Computed values

Compound & Space group & Method & Remark & Result & expt. \\
\hline
rhombohedral Tl2LiBO3 & R3, no. 146 & r2SCAN+rVV10 & - & magnetization M 0.00 μB per atom & - \\
monoclinic Mo3Ti & P2/m, no. 10 & SevenNet-l3i5 (machine-learned potential) & - & bulk modulus 216 GPa & - \\
monoclinic Li2GeO3 & Cc, no. 9 & r2SCAN, of the electrons alone, at long wavelengths & - & real part of the refractive index 1.694; optical birefringence 0.086 & Li2GeO3 (orthorhombic, Cmc21): refractive index = 1.73 (at 589 nm, single value) \\
CsCl-type AlRu & - & DFT-PBEsol & without LO-TO splitting & ω_max(Γ) 322 cm⁻¹ & - \\